1. Ti2CSn MAX phase in P63/mmc: PBEsol theoretical density 6.462 g/cm³, average distance from each atom to its closest neighbor 2.325 Å, unit cell dimension a 3.139 Å, c-axis length 13.64 Å, avg. NN distance at the Sn site (12 neighbors) 3.036 Å [experiment: density = 6.4 g/cm³ (theoretical density from lattice parameters), a = 3.163, c = 13.679 Å (211 MAX phase)]
2. wurtzite magnesium selenide: HSE06 theoretical energy band gap 3.68 eV [experiment: MgSe (zinc blende, F-43m): band gap = 4.05 eV (300 K)]